{"formula": "C8H24Ge2InP", "sg": "P-1", "xc": "r2SCAN+rVV10", "n(C 2p) per atom summed over filled states": 3.6, "occupied C 2p band centre relative to the VBM [eV]": -4.08, "n(P 3p) per atom summed over filled states": 3.8, "occupied P 3p band centre relative to the VBM [eV]": -1.64, "n(H 1s) per atom summed over filled states": 0.6, "occupied H 1s band centre relative to the VBM [eV]": -4.74}
{"formula": "C4H20B4Cl2N2O6", "sg": "P-1", "xc": "r2SCAN+D3(BJ)", "average volume per atom [Å3/atom]": 9.3}
{"formula": "Li4PaSe4", "sg": "C2/m", "xc": "r2SCAN shifted to the HSE06 gap", "principal refractive index at 589 nm (27° from a)": 2.00, "principal refractive index at 589 nm (axis inclined 62° to c)": 2.10, "refractive index at 589 nm for light polarized along b": 2.12}
{"formula": "Cd2Sn2ZnSe5", "sg": "R3m", "case": "1.5 GPa", "xc": "hybrid DFT (HSE06)", "calculated energy gap [eV]": 0.00}
{"formula": "BaCuSnF6", "sg": "C2", "xc": "PBEsol+DMFT", "largest long-lived d-shell local moment in the paramagnetic state [μB]": 0.977, "largest equal-time local magnetic moment of any d shell [μB]": 0.990}
{"formula": "BaCaFe4O7", "sg": "Cc", "xc": "r2SCAN+U", "mean net atomic charge of Ba from Bader analysis [e]": 1.60, "mean net atomic charge of Ca from Bader analysis [e]": 1.61, "mean net atomic charge of Fe from Bader analysis [e]": 1.55, "mean net atomic charge of O from Bader analysis [e]": -1.34}
{"formula": "BaAgAuS2", "sg": "Cmme", "xc": "optPBE-vdW", "average electron effective mass [m_0]": 0.44}
{"formula": "InGaBi", "sg": "I4mm", "xc": "r2SCAN+rVV10", "resistivity–mean free path product along the worst axis [×10⁻¹⁶ Ω m²]": 10.4}
{"formula": "CsBeF3", "sg": "Pnma", "xc": "hybrid DFT (HSE06)", "calculated smallest direct gap [eV]": 9.23}
{"formula": "SrO2", "sg": "I4/mmm", "xc": "DFT (r2SCAN)", "elastic shear modulus [GPa]": 48.8, "modulus of elasticity in tension [GPa]": 123, "Poisson ratio (ν)": 0.26, "ρ_calc [g/cm^3]": 4.76, "bulk modulus of elasticity [GPa]": 85.0, "universal anisotropy": 0.41, "experiment": "density = 4.78 g/cm³ (tetragonal, 298 K)"}
{"formula": "PtC4N2H16Cl6", "sg": "Immm", "xc": "r2SCAN+rVV10", "conduction-band effective mass along a [m_0]": 0.83, "effective electron mass in the b direction [m_0]": 9.5, "electron effective mass along c [m_0]": 12}
{"formula": "Na2SrMnP2O8", "sg": "P-3m1", "case": "lattice fixed to that of Na2BaMnP2O8", "xc": "DFT-PBEsol", "remark": "doubtful", "hole effective mass m_h* harmonically averaged over directions [m_0]": 3.385}